Al3Ga3As2Sb4 (space group C222, orthorhombic) was studied in PET-OMat-S (machine-learned potential), where its unit cell volume equals 669.9 Å³ and its number of atoms in the cell equals 24.

Within r2SCAN+SOC, CuSnSb (space group F-43m) is found to have a unit cell volume of 276.1 Å³ and a number of atoms in the cell of 12.